DFT results

When InAl4AsSbP3 (Cm) is calculated with r²SCAN, the reciprocal of the direction-averaged inverse hole effective mass is 0.343 m_0 and the E_mix (ref. InAl₄AsSb₄ and InAl₄AsP₄, both Imm2) is 32.89 meV atom⁻¹.

When Li₂MgSnTe₄ (I4̄) is calculated with GGA-PBEsol, the reciprocal of the direction-averaged inverse hole effective mass is 0.391 m_0.

We ran r²SCAN on GaInO₄Sr (Imma) and found that its reciprocal of the direction-averaged inverse hole effective mass is 2.321 m_0.

We ran r2SCAN+D3(BJ) on C₃₀H₁₂S₄ (P1̄) (remark: doubtful) and found that its reciprocal of the direction-averaged inverse hole effective mass is 6.110 m_0.

We ran GGA-PBEsol on B₃Ga₄N₇ (R3) and found that its reciprocal of the direction-averaged inverse hole effective mass is 0.573 m_0.

We ran r²SCAN on Cl₂Pb₃S₂ (C2/m) and found that its reciprocal of the direction-averaged inverse hole effective mass is 0.373 m_0 and its Γ-point frequency of the computational cell's topmost phonon branch is 242.8 cm-1.

We ran r2SCAN+D3(BJ)-ATM on AlGaP₂Se₂Te₆ (P1) and found that its reciprocal of the direction-averaged inverse hole effective mass is 0.540 m_0.

We ran r2SCAN+SOC on AlInMgTe₄ (I4̄) and found that its reciprocal of the direction-averaged inverse hole effective mass is 0.311 m_0.

When SrY2Se2S2 (P2/m) (1 + 1 superlattice) is calculated with GGA-PBEsol (remark: doubtful), the reciprocal of the direction-averaged inverse hole effective mass is 0.504 m_0.

We ran r²SCAN on NiPt₂Si₃Ti₃ (Cc) and found that its reciprocal of the direction-averaged inverse hole effective mass is 0.869 m_0 and its energy per atom referenced to the Imm2 atomic arrangement is 0.189 meV atom⁻¹.

We ran r²SCAN on BeTe₂Zn (Pmc2₁) and found that its reciprocal of the direction-averaged inverse hole effective mass is 0.355 m_0.

We ran HSE06 on CdO₄Pb₂Zn (Imm2) (at p = 7.5 GPa) (remark: doubtful) and found that its reciprocal of the direction-averaged inverse hole effective mass is 0.868 m_0.